Calculated properties

DFT (r2SCAN) run on orthorhombic ordered Hf₀.₇₅Ti₀.₂₅In [No. 53] finished: energy above the ground-state hull = 83 meV atom⁻¹, cohesive energy per atom = 4.35 eV per atom, electronic density of states at the Fermi level N(EF) = 0.70 per eV per atom, bare electronic specific heat coefficient γ = 3.28 mJ/(mol K²), calculated density = 10.17 g/cm³, E_form (SOC) = -0.179 eV per atom
r²SCAN, quasi-harmonic to first order, at constant pressure, with the electrons' part, if any run on hexagonal Li₃Pd₂Be₁₃ [No. 187] finished: CP (r²SCAN, T = 300 K) = 328 J/(mol K)
DFT (r2SCAN) run on trigonal La₆NiGe₂S₁₄ [No. 143] finished: CV at 50 K = 150 J/(mol K), CV at 100 K = 331 J/(mol K), CV at 200 K = 481 J/(mol K), CV at 298 K = 527 J/(mol K), CV at 600 K = 561 J/(mol K), CV at 1000 K = 568 J/(mol K)
DFT (r2SCAN) run on orthorhombic Pd₆Cu₅Ge [No. 65] finished: energy above the ground-state hull = 0.0 meV atom⁻¹, cohesive energy per atom = 4.24 eV per atom, electronic density of states at the Fermi level N(EF) = 0.19 per eV per atom, bare electronic specific heat coefficient γ = 5.4 mJ/(mol K²), calculated density = 10.64 g/cm³
r²SCAN+U run on monoclinic Tl₃Cu₂CrF₉ [No. 12] finished: energy above the ground-state hull = 26 meV atom⁻¹, electronic density of states at the Fermi level N(EF) = 0.08 per eV per atom, bare electronic specific heat coefficient γ = 3.0 mJ/(mol K²), calculated density = 7.31 g/cm³, E_form (SOC) = -2.117 eV per atom
DFT (r2SCAN) run on Li2RhH4 [I4/mmm] finished: energy above the ground-state hull = 0.0 meV atom⁻¹, cohesive energy per atom = 3.02 eV per atom, electronic density of states at the Fermi level N(EF) = 0.06 per eV per atom, bare electronic specific heat coefficient γ = 0.98 mJ/(mol K²), calculated density = 3.43 g/cm³
DFT (r2SCAN) run on Y3NiAl3Sn2 [P-62m] finished: energy above the ground-state hull = 52 meV atom⁻¹, cohesive energy per atom = 4.50 eV per atom, electronic density of states at the Fermi level N(EF) = 0.53 per eV per atom, bare electronic specific heat coefficient γ = 11.25 mJ/(mol K²), calculated density = 5.53 g/cm³, E_form (SOC) = -0.686 eV per atom
DFT (r2SCAN) run on tetragonal LaRh₂GaGe [No. 107] finished: energy above the ground-state hull = 0.0 meV atom⁻¹, cohesive energy per atom = 5.26 eV per atom, electronic density of states at the Fermi level N(EF) = 0.51 per eV per atom, bare electronic specific heat coefficient γ = 6.05 mJ/(mol K²), calculated density = 8.61 g/cm³
PBEsol+DMFT run on monoclinic PtPdSe₄ [No. 12] finished: Sommerfeld coefficient γ = 5.490 mJ/(mol K²)
DFT (r2SCAN) run on orthorhombic LiY₂Ti₂O₅S₂ [No. 71] finished: vibrational entropy S_vib at T = 50 K = 11 J/(mol K), vibrational entropy S_vib at T = 100 K = 54 J/(mol K), vibrational entropy S_vib at T = 200 K = 158 J/(mol K), vibrational entropy S_vib at T = 298 K = 247 J/(mol K), vibrational entropy S_vib at T = 600 K = 434 J/(mol K), vibrational entropy S_vib at T = 1000 K = 582 J/(mol K)
DFT (r2SCAN) run on Ba2Ir3 [Cmce] finished: energy above the ground-state hull = 93 meV atom⁻¹, cohesive energy per atom = 5.34 eV per atom, electronic density of states at the Fermi level N(EF) = 0.53 per eV per atom, bare electronic specific heat coefficient γ = 6.20 mJ/(mol K²), calculated density = 11.36 g/cm³, E_form (SOC) = -0.253 eV per atom
DFT (r2SCAN) run on Pt3Au [R-3m] finished: energy above the ground-state hull = 30 meV atom⁻¹, cohesive energy per atom = 5.09 eV per atom, electronic density of states at the Fermi level N(EF) = 1.26 per eV per atom, bare electronic specific heat coefficient γ = 11.88 mJ/(mol K²), calculated density = 20.56 g/cm³, E_form (SOC) = 0.021 eV per atom
r²SCAN+rVV10 run on orthorhombic Ba₂LaAlTe₅ [No. 36] finished: CV at 50 K = 123.3 J/(mol K), CV at 100 K = 180.9 J/(mol K), CV at 200 K = 210.6 J/(mol K), CV at 298 K = 217.8 J/(mol K), CV at 600 K = 222.3 J/(mol K), CV at 1000 K = 224.1 J/(mol K)
DFT (r2SCAN) run on orthorhombic La₂RuIn [No. 63] finished: energy above the ground-state hull = 74 meV atom⁻¹, cohesive energy per atom = 4.57 eV per atom, electronic density of states at the Fermi level N(EF) = 0.96 per eV per atom, bare electronic specific heat coefficient γ = 9.08 mJ/(mol K²), calculated density = 7.10 g/cm³
r²SCAN+U run on rhombohedral K₂MnNb₆Cl₁₈ [No. 148] finished: CV at 50 K = 176 J/(mol K), CV at 100 K = 389 J/(mol K), CV at 200 K = 567 J/(mol K), CV at 298 K = 621 J/(mol K), CV at 600 K = 659 J/(mol K), CV at 1000 K = 670 J/(mol K)
r²SCAN, harmonic run on CaMgAlPN4 [P31] finished: ratio of the frequencies just above and just below the lowest phonon gap in r2SCAN (1 for a gapless spectrum) = 1.09, vibrational zero-point energy at the r²SCAN level = 91.4 meV atom⁻¹, entropy of lattice vibrations at 298 K at the r2SCAN level = 104.8 J/(mol K)
PBEsol+DMFT run on Zr2Nb2CoIrSi4 [C222] finished: Sommerfeld coefficient γ = 35.82 mJ/(mol K²)
DFT (r2SCAN) run on AgAl with Ni on 1 of 10 Ag sites and Zn on 1 of 10 Al sites (remark: it fails the test of stability) finished: relative formation volume = -0.451 %, enthalpy of formation = -0.0120 eV/atom, energy above competing phases = 0.089 eV/atom
PET-OMat, harmonic, at constant volume, on a structure that the potential relaxed and DFT didn't run on tetragonal CaMn₂GeN₄ [No. 121] finished: harmonic phonon heat capacity at 298 K calculated with a machine-learned potential = 154.4 J/(mol K)
DFT (r2SCAN) run on Ca2AlTiSi2O9F [P1] finished: CV at 50 K = 26 J/(mol K), CV at 100 K = 91 J/(mol K), CV at 200 K = 205 J/(mol K), CV at 298 K = 272 J/(mol K), CV at 600 K = 355 J/(mol K), CV at 1000 K = 381 J/(mol K)
r²SCAN+U run on tetragonal CeMn(AsO₄)₂ [No. 119] finished: CV at 50 K = 43 J/(mol K), CV at 100 K = 110 J/(mol K), CV at 200 K = 186 J/(mol K), CV at 298 K = 226 J/(mol K), CV at 600 K = 274 J/(mol K), CV at 1000 K = 289 J/(mol K)
DFT (r2SCAN) run on triclinic CaNbO₄ [No. 2] finished: vibrational entropy S_vib at T = 50 K = 6.6 J/(mol K), vibrational entropy S_vib at T = 100 K = 27.0 J/(mol K), vibrational entropy S_vib at T = 200 K = 73.8 J/(mol K), vibrational entropy S_vib at T = 298 K = 114.6 J/(mol K), vibrational entropy S_vib at T = 600 K = 202.8 J/(mol K), vibrational entropy S_vib at T = 1000 K = 275.4 J/(mol K)
DFT (r2SCAN) run on Sr2Zn3InGa4 [P-4m2] finished: energy above the ground-state hull = 22 meV atom⁻¹, cohesive energy per atom = 2.59 eV per atom, electronic density of states at the Fermi level N(EF) = 0.29 per eV per atom, bare electronic specific heat coefficient γ = 6.9 mJ/(mol K²), calculated density = 6.03 g/cm³
DFT (r2SCAN) run on hexagonal Mg₄RuPtSi₂ [No. 187] finished: energy above the ground-state hull = 8 meV atom⁻¹, cohesive energy per atom = 4.06 eV per atom, electronic density of states at the Fermi level N(EF) = 0.18 per eV per atom, bare electronic specific heat coefficient γ = 3.44 mJ/(mol K²), calculated density = 5.52 g/cm³, E_form (SOC) = -0.534 eV per atom